We ran r2SCAN meta-GGA on RbCd(NO2)3 [R3, no. 146] and found that its energy separation between the two highest valence bands is 0.00 eV.
We ran r2SCAN meta-GGA on Ca3LaP2N [Immm, no. 71] and found that its energy separation between the two highest valence bands is 0.38 eV.
When ordered K0.2Na0.8F [C2/m, no. 12] is calculated with r2SCAN meta-GGA, the energy separation between the two highest valence bands is 0.00 eV.
When CsYMgI6 [P312, no. 149] is calculated with r2SCAN+rVV10, the energy separation between the two highest valence bands is 0.00 eV.